Formula	Space group	Functional	Result
Nd2Co7B3	P6/mmm	r²SCAN	cell volume V 287.0 Å³; number of atoms in the cell 24
Mg$_{2}$ZrCu$_{4}$Ge	P4/mmm	HSE	cell volume V 125.5 Å³; number of atoms in the cell 8
Ni$_{2}$SbBr	P$\bar{4}$m2	GGA-PBE	cell volume V (4 atoms) 84.48 Å³; volume per atom 21.12 Å³
monoclinic LiVO3	C2/c	r²SCAN+rVV10	cell volume V 454.4 Å³; number of atoms in the cell 40